Computed values

SnAu2Er [I4/mmm] | HSE12s (remark: another spin order may be lower) | total spin moment: 3.05 μB/formula unit
Rh2NiCs2Se4 [Fmmm] | r²SCAN+rVV10 | magnetic moment per formula unit: 0.00 μB
SrFe2O4 [P21] | r²SCAN+U | magnetic moment per formula unit: 0.00 μB
Cu2RuNiCo4 [P2/m] | GGA-PBE (remark: another spin order may be lower) | total spin moment: 7.48 μB/formula unit